| Compound | Symmetry | System | Functional | Longitudinal acoustic velocity (polycrystalline average) [km/s] | Shear sound speed (polycrystalline) [km/s] | Debye characteristic temperature from elastic data [K] |
|---|---|---|---|---|---|---|
| Cu4N | No. 221 | lattice parameters set to Co4N values | MACE-MPA-0 (machine-learned potential) | 6.446 | 3.053 | 473.6 |